half-Heusler TiNiGe (F-43m) | r²SCAN+SOC | split-off energy Δso 0.035 eV | valence-band spin splitting Δv 0.00 meV | energy separation of the spin-split conduction bands 0.00 meV | spin-splitting strength α in the conduction band 0.08 eV Å
MgZnSeS (P3m1, #156) | r²SCAN+SOC | split-off energy Δso 0.27 eV | valence-band spin splitting Δv 0.00 meV | energy separation of the spin-split conduction bands 0.00 meV
Na3CeSc3Se8 (R-3m) | r²SCAN+SOC | split-off energy Δso 0.32 eV | valence-band spin splitting Δv 0.00 meV | valence-band spin-splitting coefficient α 0.00 eV Å | energy separation of the spin-split conduction bands 0.00 meV | spin-splitting strength α in the conduction band 0.00 eV Å
HgGaAlSe₄ (I4̄, #82) | r²SCAN+SOC | split-off energy Δso 0.37 eV | valence-band spin splitting Δv 0.00 meV | valence-band spin-splitting coefficient α 0.14 eV Å | energy separation of the spin-split conduction bands 0.00 meV